Simulation summary

| formula | symmetry | case | method | remark | result |
|---|---|---|---|---|---|
| β-gallium oxide | - | -1.6% [100] uniaxial strain | DFT-r2SCAN | - | largest Ga–ligand distance in the first coordination shell 2.080 Å; mean transverse normal strain 0.474 % |
| triclinic C30H28N2O4 | P-1, #2 | - | r²SCAN+rVV10 | - | theoretical band gap 2.75 eV |
| monoclinic Cu2AlS3 | Cc, #9 | - | DFT-r2SCAN | - | DOS(EF) 0.56 per eV per atom |
| tetragonal HfTiSb | P4/nmm, #129 | - | DFT-r2SCAN | - | nearest-neighbour spacing d(Ti–Ti) 2.77 Å; Ti–Sb nearest-neighbor distance 2.81 Å; Hf–Sb nearest-neighbor distance 2.91 Å |
| orthorhombic Ca4SeTe3 | Cmmm, #65 | As(Se), on 1 of 4 sublattice sites | DFT-r2SCAN | - | lattice parameter a 8.823 Å; cell length b 12.56 Å; c lattice constant 4.458 Å; doped-site bond distance d_avg, averaged over the 6 nearest neighbours 3.047 Å; ΔV/V (per-atom volumes) 0.057 % |
| 4H-silicon carbide | - | As(Si)–P(C) | DFT-HSE06 | As_Si–P_C(0) can rearrange into a lower defect | metastable charge-state transition level (0/1+) referenced to the VBM 2.47 eV; metastable charge-state transition level (0/1+) under the CBM 0.67 eV |
| trigonal TiRuCN | P-3m1, #164 | - | revTPSS | doubtful: it includes the strain energy of another functional's geometry | E_f -0.23 eV atom⁻¹ |
| Ag2HgGeS4 | I-42m | (112) surface, ending in S over Ag2HgGe and, on the other side, ending in 3 S over Ag2HgGe | DFT-r2SCAN | - | averaged surface energy E_surf 0.40 J m⁻²; position of filled surface states above the valence band edge 0.19 eV; mean direction-averaged surface stress (tensile positive) 0.1 N/m |